Nb2MoO8 (P1, no. 1), interstitial H atom, at the chemical potential limit most favorable to the defect; r²SCAN with HSE06 band edges (remark: further charges may be stable); defect formation energy at the valence band maximum (q = +1): -2.10 eV
Ba4Pb2Ti4SnNb4O24(100) surface (P-42m, no. 111); DFT (r2SCAN); surface energy γ: 0.87 J/m2
Cu2Au2Ge (C2/m); DFT (r2SCAN); D(EF) with spin-orbit interaction: 0.26 per eV per atom
Ca5Au (Pnma); DFT (r2SCAN); D(EF) with spin-orbit interaction: 0.98 per eV per atom
Al3RhS6 (R-3); DFT (r2SCAN) (remark: without LO-TO splitting); highest optical phonon frequency at Γ: 398 cm-1
Y(OH)3 (R-3); DFT (r2SCAN); m*_DOS (electrons): 0.53 m₀; effective density of states for electrons at T = 300 K: 9.6e+18 cm^-3; CB1–CB2 separation: 1.28 eV; effective mass of a hole (m*h): 6.7 m₀; m*_DOS,h: 10 m₀; valence-band effective DOS at 300 K: 7.9e+20 cm^-3
MgNiCoO4 (Imma); r²SCAN+U; Fermi-level density of states: 0.070 per eV per atom
Sr3NiC4 (C2/m); DFT (r2SCAN); average interband ε₂ between 800 and 2500 nm: 10